triclinic C$_{26}$H$_{22}$O$_{10}$ [P-1] by r2SCAN+rVV10 -> energy above the convex hull 191 meV atom⁻¹, cohesive energy per atom 5.20 eV/atom, crystal density 1.48 g/cm3
orthorhombic InOF [Pbcm] by DFT-r2SCAN -> energy above the convex hull 37 meV atom⁻¹, cohesive energy per atom 4.31 eV/atom, crystal density 6.60 g/cm3 [expt.: InOF (Fddd): density 6.6 g/cm³]
tetragonal Cs$_{2}$CuF$_{5}$ [P4/mmm] by DFT-r2SCAN -> energy above the convex hull 0.0 meV atom⁻¹, cohesive energy per atom 3.65 eV/atom, crystal density 4.16 g/cm3
monoclinic Rb$_{2}$Tb$_{2}$NpS$_{6}$ [C2/m] by r2SCAN+rVV10 (remark: 4f levels left out) -> energy above the convex hull 5 meV atom⁻¹, crystal density 4.71 g/cm3, M$_{tot}$ (excl. 4f) 0.00 μB per formula unit, SOC-corrected formation energy -2.069 eV/atom
orthorhombic Ca$_{3}$H$_{5}$Cl [Cmcm] by DFT-r2SCAN -> energy above the convex hull 26 meV atom⁻¹, cohesive energy per atom 3.15 eV/atom, crystal density 2.16 g/cm3
triclinic Cd$_{3}$(BO$_{3}$)$_{2}$ [P-1] by DFT-r2SCAN -> energy above the convex hull 0.0 meV atom⁻¹, cohesive energy per atom 4.88 eV/atom, crystal density 5.61 g/cm3
cubic Ce$_{2}$Pa$_{2}$O$_{7}$ [Fd-3m] by DFT-r2SCAN -> energy above the convex hull 3 meV atom⁻¹, cohesive energy per atom 7.48 eV/atom, crystal density 8.45 g/cm3, SOC-corrected formation energy -3.807 eV/atom
triclinic PdC$_{10}$N$_{2}$H$_{8}$Cl$_{4}$ [P-1] by r2SCAN+rVV10 -> energy above the convex hull 279 meV atom⁻¹, cohesive energy per atom 4.75 eV/atom, crystal density 2.12 g/cm3
K2O2 [Immm] by DFT-r2SCAN -> energy above the convex hull 0.0 meV atom⁻¹, cohesive energy per atom 3.03 eV/atom, crystal density 2.42 g/cm3 [expt.: K2O2 (Cmce): density 2.4 g/cm³]
triclinic C$_{28}$H$_{30}$N$_{4}$NiO$_{8}$ [P-1] by r2SCAN+rVV10 -> energy above the convex hull 142 meV atom⁻¹, cohesive energy per atom 5.00 eV/atom, crystal density 1.54 g/cm3
tetragonal Nb$_{4}$Co$_{5}$As$_{5}$ [I-4] by DFT-r2SCAN -> energy above the convex hull 0.0 meV atom⁻¹, cohesive energy per atom 5.05 eV/atom, crystal density 7.79 g/cm3
triclinic C$_{4}$H$_{8}$Cl$_{3}$MoO$_{2}$ [P-1] by r2SCAN+rVV10 -> energy above the convex hull 103 meV atom⁻¹, cohesive energy per atom 4.23 eV/atom, crystal density 2.28 g/cm3